[SevenNet-0 (machine-learned potential)] Hf4ZnGaO2 in P-6m2: unit cell volume (8 atoms) = 123.7 Å³, volume per atom = 15.47 Å³
[MS-PBEl] orthorhombic TaPt2 in #71: unit cell volume (6 atoms) = 93.10 Å³
[SevenNet-0 (machine-learned potential)] monoclinic ordered Mg0.6Zn0.4O in #12: conventional cell volume (20 atoms) = 196.9 Å³, volume per atom = 9.847 Å³
[r2SCAN] cubic Eu6Sn2CF in #225: unit cell volume = 1067 Å³, number of atoms in the cell = 40
[PBEsol] trigonal ordered Cd0.5Zn0.5S in #156: unit-cell volume (4 atoms) = 88.85 Å³
[r2SCAN] rhombohedral BSiPN4 in #146: conventional cell volume (hexagonal axes) = 245.3 Å³, number of atoms in the cell = 21
[PBEsol] YScCdAg in P4mm: cell volume (4 atoms) = 88.40 Å³
[r2SCAN] tetragonal CuAlSe2 in #84: unit cell volume (Z = 2) = 210.5 Å³, volume per atom = 26.32 Å³
[r2SCAN+D4] monoclinic Hg2SbF6 in #12: volume of the conventional unit cell (Z = 4) = 637.6 Å³, volume per atom = 17.71 Å³
[SevenNet-0 (machine-learned potential)] WRh2 in P21/m: volume of the unit cell (Z = 2) = 88.16 Å³
[r2SCAN] hexagonal La2YScO6 in #187: cell volume V = 196.8 Å³, number of formula units Z = 1
[PET-OMat-S (machine-learned potential)] trigonal CrFeSb2 in #164: cell volume V = 75.37 Å³, number of formula units Z = 1
[r2SCAN+rVV10] monoclinic C4H4Cl6Ga2N2 in #14: unit cell volume = 643.0 Å³, number of atoms in the cell = 36
[PET-OMAD-S (machine-learned potential)] LiO8 in C2: unit cell volume = 193.1 Å³, number of formula units Z = 2, volume per atom = 10.73 Å³
[SevenNet-0 (machine-learned potential)] RbAgSi2 in P4/mmm (remark: doubtful: it relaxed to a cell whose proportions differ from the given one's by over 8%): unit cell volume = 159.1 Å³, number of atoms in the cell = 4
[PET-OMat-S (machine-learned potential)] tetragonal RhCuAl2 in #123: unit-cell volume (4 atoms) = 53.79 Å³
[SevenNet-0+D3(BJ) (machine-learned potential)] orthorhombic ordered TiNCl0.5Br0.5 in #25: cell volume V = 102.4 Å³, number of atoms in the cell = 6, volume per atom = 17.07 Å³
[r2SCAN] Ti3C2 MXene in #194: unit-cell volume (Z = 2) = 123.0 Å³
[r2SCAN] ScB3O6 in R3: unit-cell volume (hexagonal axes, 30 atoms) = 237.6 Å³
[PBEsol] orthorhombic Y2Ir2Al in #71: cell volume V (10 atoms) = 197.0 Å³
[LDA] In3AlP2Sb2 in Cmm2: cell volume = 442.4 Å³, number of formula units Z = 2
[r2SCAN] orthorhombic HfGe3O8 in #65: volume of the unit cell (24 atoms) = 242.9 Å³
[PBEsol] beta-MoSi2 in P6222: unit-cell volume = 119.0 Å³, number of atoms in the cell = 9
[r2SCAN] monoclinic Zn2VO3(PO4) in #8: unit cell volume (22 atoms) = 249.0 Å³
[optB88-vdW] tetragonal Hf4CoP in #124: unit cell volume = 214.6 Å³, number of atoms in the cell = 12
[MACE-MPA-0 (machine-learned potential)] M'-type DyTaO4 (remark: not the ground state): conventional cell volume = 151.2 Å³, number of atoms in the cell = 12
[SCAN] rocksalt GeS: volume of the unit cell = 156.1 Å³, number of atoms in the cell = 8
[LDA] orthorhombic SiSn in #40: unit cell volume = 413.2 Å³, number of formula units Z = 8, volume per atom = 25.82 Å³
[PET-OMAD-S+D3(BJ) (machine-learned potential)] monoclinic SbAs3Se6 in #11: unit cell volume (Z = 2) = 452.5 Å³
[vdW-DF-C09] rhombohedral ordered AlTe0.5Se0.5 in #160: unit cell volume (hexagonal axes) = 336.3 Å³, number of atoms in the cell = 12, volume per atom = 28.03 Å³
[PET-OMat-S (machine-learned potential)] Mg2ZrRh4In in P4/mmm: cell volume = 129.7 Å³, number of atoms in the cell = 8
[PET-MAD-S 1.6+D3(BJ) (machine-learned potential)] orthorhombic CsBF4 in #62: conventional cell volume (24 atoms) = 414.6 Å³